Calculations on Hf₂CS MAX phase (#194) with optB88-vdW yield a volume of the unit cell (Z = 2) of 119.3 Å³ and a volume per atom of 14.91 Å³.
With DFT-PBEsol, we obtain for Zr₃GeP (#2) a volume of the unit cell of 388.9 Å³, a number of formula units Z of 4 and a volume per atom of 19.45 Å³.
With revPBE, we obtain for B2 RuGa (Pm-3m) a volume of the unit cell (2 atoms) of 28.48 Å³.
Calculations on V₃S₄Se₂ (#164) with rVV10 yield a volume of the unit cell (Z = 1) of 169.0 Å³.